Calculated properties

1. La$_2$MgRh$_3$Si$_4$ in P-4m2: DFT-r2SCAN La 5d partial density of states at the Fermi level per eV per La atom 0.66, La 4f partial density of states at the Fermi level per eV per La atom 0.084, Rh 4d partial density of states at the Fermi level per eV per Rh atom 0.62, Si 3p partial density of states at the Fermi level per eV per Si atom 0.50